Simulation summary

compound	space group	case	functional	remark	result
Pb3SI3Br	P2_1/m, monoclinic	-	r2SCAN+rVV10	-	electron effective mass 0.49 mₑ
(001)-oriented KZn4As2P surface	P4/mmm, tetragonal	-	band alignment in G0W0 (on r2SCAN's bands)	-	ionisation energy of the most stable surface (G₀W₀) 2.62 eV; depth of the G0W0 conduction band minimum below the vacuum level at the most stable surface 1.81 eV
Sc3Mg2Ni3	P63/mcm	-	r²SCAN	-	Sc 3d partial density of states at the Fermi level per eV per Sc atom 1.04; Ni 3d partial density of states at the Fermi level per eV per Ni atom 0.36
ScAlSn	I4/mmm, tetragonal	-	LDA	-	density of states N(E) averaged over approximately E_F ± 0.2 eV 0.448 states/eV per atom
Pt2B	P6_3/mmc, hexagonal	-	r²SCAN	-	dω/dP of the highest-frequency phonon 5.5 cm-1/GPa; Grüneisen parameter of the highest-frequency mode 2.46; smallest Gruneisen parameter of phonon modes at 50 cm-1 and above 0.8; elastic bulk modulus 231 GPa
Au3Ni4In2	C2/m, monoclinic	-	AM05	-	computed band-gap energy 0.00 eV
NiIn2Se4	P1, triclinic	at T = 600 K	r2SCAN+rVV10	-	lattice thermal conductivity κ_L of an individual 100 nm crystallite along the a axis 0.77 W/m·K; b-axis κ_ph within one 100 nm crystallite 0.81 W/m·K; κ_L along c in a single 100 nm grain 0.87 W/m·K
Zr3Te4S2	P3m1, trigonal	-	r2SCAN+rVV10	-	average Bader charge of Zr 1.89 e; average Bader charge of Te -0.84 e; average Bader charge of S -1.16 e
CaGa4O7	C2/c, monoclinic	at T = 300 K	r²SCAN	-	κ_ph 7.2 W/m·K; κ_L (isotopically pure) 7.3 W/m·K; lattice thermal conductivity at a grain size of 100 nm 4.8 W/m·K; lattice thermal diffusivity 3.2 mm²/s; C_V 2.29 MJ/(m³ K); anharmonic phonon linewidth as a percentage of phonon frequency (weighted by heat capacity) 1.3
Sr3C3Te	P-6m2, hexagonal	-	r²SCAN	-	electron Fröhlich parameter α_e 2.97; polaron binding energy for electrons 91 meV; electron effective mass including polaronic renormalisation 2.1 mₑ; Fröhlich α (holes) 2.15; hole polaron stabilization energy 65 meV; polaron effective mass m_p* (holes) 0.99 mₑ
ordered Tl2S2.5Te0.5	I4/m, tetragonal	-	r²SCAN	-	computed band-gap energy 0.00 eV
Fr3TcO4	Pmn2_1, orthorhombic	-	r2SCAN+rVV10	-	energy above the ground-state hull 0.0 meV atom⁻¹; theoretical density 6.28 g/cm³; SOC-corrected formation energy -1.675 eV per atom
Ga4AlN5	I-4m2	at 2 GPa	r²SCAN	-	(V − V_0)/V_0 -0.982 %
Fe13Ir3	P4/mmm, tetragonal	-	HSE06	doubtful: it includes the strain energy of another functional's geometry	formation energy per atom -0.21 eV per atom
TiSnPt2Se8	P2/m	-	HSE06	-	computed lowest direct band-gap energy E_dir 0.759 eV
Ba3SrCa4	Pmn21	-	r²SCAN	-	formation energy per atom -0.01 eV per atom
TmSiO	P6_3mc, hexagonal	-	r²SCAN	4f moments left out	net spin moment 0.00 μB/atom
BiFeO4	I4_1md, tetragonal	-	r2SCAN+U	-	abs(m_spin) on Fe (SOC) 3.99 μB
amorphous Si54B27Zn14Ca5 oxide	-	-	r2SCAN+rVV10	a learned potential made the glass	specific heat capacity in the harmonic approximation at 100 K 0.286 J g⁻¹ K⁻¹; specific heat capacity in the harmonic approximation at 150 K 0.421 J g⁻¹ K⁻¹; specific heat capacity in the harmonic approximation at 200 K 0.536 J g⁻¹ K⁻¹; specific heat capacity in the harmonic approximation at 250 K 0.632 J g⁻¹ K⁻¹; specific heat capacity in the harmonic approximation at 300 K 0.713 J g⁻¹ K⁻¹; specific heat capacity in the harmonic approximation at 400 K 0.839 J g⁻¹ K⁻¹
BaMg4Si3	P4/mmm, tetragonal	positive charge carriers (holes)	HSE06 with spin–orbit coupling	-	thermoelectric power at 900 K and a carrier density of 1e+18 cm⁻³ 44 uV/K; thermoelectric power at 900 K and a carrier density of 1e+19 cm⁻³ 46 uV/K; thermoelectric power at 900 K and a carrier density of 1e+20 cm⁻³ 61 uV/K; thermoelectric power at 900 K and a carrier density of 1e+21 cm⁻³ 96 uV/K
Ba7Fe6S14	C2/c, monoclinic	-	r2SCAN+rVV10	-	nearest-neighbour bond length d(Fe–S) 2.23 Å; nearest-neighbour bond length d(Ba–S) 3.02 Å
Zn3Hg3SeTe5	Pmm2, orthorhombic	-	HSE06	-	computed lowest direct band-gap energy E_dir 0.773 eV
omega-Nb	P6/mmm	+1.5% uniaxial strain along [1-100]	PET-OMAD-S (machine-learned potential)	-	E_strained − E_unstrained 1.652 meV atom⁻¹; uniaxial stress σ (positive in tension) 1.911 GPa
Sr3BiAs	Pmmn, orthorhombic	-	HSE06 with spin–orbit coupling	-	intrinsic Seebeck coefficient along the a axis at 600 K -311 uV/K; intrinsic Seebeck coefficient along the a axis at 900 K -177 uV/K; undoped c-axis Seebeck coefficient at 600 K -820 uV/K; undoped c-axis Seebeck coefficient at 900 K -679 uV/K
orthorhombic NbB(001) on tetragonal Ba2ZrO4(001)	-	-	r2SCAN+rVV10 with HSE06 band edges	this method failed a lab check: a barrier's change between two metals on one substrate	Schottky barrier to the conduction band 0.207 eV; Schottky barrier to the valence band 4.40 eV
Sr2ZnSi2	C2/m, monoclinic	-	r²SCAN	-	occupation n_3d per Zn atom 10; occupied Zn 3d band centre relative to E_F -7.67 eV; occupation n_3p per Si atom 3.8; occupied Si 3p band centre relative to E_F -2.32 eV
Gd2SiO4Te	Pbcm, orthorhombic	at T = 300 K	r²SCAN	-	force from third-order IFCs as % of that from second-order IFCs at classical thermal displacements 15; percentage contribution of four-phonon processes to the scattering of heat-carrying phonons 9; Wigner coherence term as a percentage of total κ_L 9
C4H6BF4LiO2	P2_12_12_1, orthorhombic	-	r2SCAN+rVV10 shifted to the HSE06 gap	-	refractive index in the long-wavelength limit 1.46; electronic part of the relative permittivity (ε_el) 2.12; optical constant n at 589 nm 1.47; long-wavelength refractive-index anisotropy 0.079; double refraction for 589 nm light 0.083; V-number 81
Ti5MoMn6	Immm, orthorhombic	-	PBEsol+DMFT	-	largest persistent d-electron local moment in the paramagnet 0.320 μB; largest unscreened (instantaneous) d-shell local moment 1.925 μB; m*/m_band 1.354
thorium triselenide	P2_1/m, monoclinic	at T = 600 K	r2SCAN+rVV10	-	median velocity of phonons carrying heat along the worst-conducting direction 0.97 km s⁻¹; median τ_ph (heat carriers, lowest-κ direction) 24 ps
(001)-oriented MgSiTe3 surface	P-1, triclinic	-	r2SCAN+rVV10	-	γ_surf 0.18 J m⁻²
(100)-oriented In2GaPSb2 surface	I-4m2, tetragonal	thickness t = 6.6 Å	PET-MAD-S 1.6 (machine-learned potential)	-	γ_surf 0.57 J m⁻²